First-principles data

At the DFT-r2SCAN level, GdCrOSe₂ in C2/m shows a Gd-site Vzz of 18.3 ×10²¹ V/m², an asymmetry parameter η of the Gd EFG tensor of 0.12, a magnitude of the Gd quadrupole coupling constant of 563 MHz, a highest-frequency Gd NQR line of 282 MHz, an O-site Vzz of 3.33 ×10²¹ V/m² and an asymmetry parameter η of the O EFG tensor of 0.03. At the r2SCAN + SOC level, electron transport in BaB₂Se₆ in Cmce shows a peak thermoelectric power factor per relaxation time at 300 K of 12 ×10¹⁰ W/(m K² s), a peak thermoelectric power factor per relaxation time at 600 K of 25 ×10¹⁰ W/(m K² s) and a peak thermoelectric power factor per relaxation time at 900 K of 34 ×10¹⁰ W/(m K² s). At the DFT-r2SCAN level, Li₅MnN₄ in Pmmn shows a Mn 3d orbital occupancy per atom of 5.0, an occupied Mn 3d band center relative to the valence band maximum of -4.10 eV, a N 2p orbital occupancy per atom of 4.3 and an occupied N 2p band center relative to the valence band maximum of -2.28 eV. At the WC level, ordered SnS₀.₄Se₀.₄Te₀.₂ in R3m (remark: doubtful: it includes the strain energy of another functional's geometry) shows a formation energy from the elements of -0.49 eV atom⁻¹. At the TASK level, a (112̄0) slab of RbBS₂ (about 8 Å thick) shows an ionization potential of 4.13 eV. According to r2SCAN+U+rVV10, ZrVI₆ in P3̄1m has a Pugh's ratio B/G of 1.58, a longitudinal speed of sound of 2.19 km/s, a speed of sound (transverse waves) of 1.28 km/s, an average speed of sound of 1.42 km/s, a characteristic Debye temperature Θ of 126 K and a κ_min of 0.24 W/(m·K). At the SevenNet-0 (machine-learned potential) level, Mg₄Rh₃Cu in I4/mmm (remark: without LO-TO splitting) shows a highest optical phonon frequency at Γ of 307 cm⁻¹. In experiments on Cu2ZnSnS4 (I-4), the refractive index is 2.812 (at 619.9 nm, 300 K, spectroscopic ellipsometry) and the refractive index is 1.912 (at 193.7 nm, 300 K, spectroscopic ellipsometry). At the r2SCAN shifted to the HSE06 gap level, Cu₂ZnSnS₄ in P4̄2c shows a refractive index perpendicular to the c axis at 589 nm of 3.17 and a refractive index for 589 nm light polarised parallel to the c-axis of 3.10.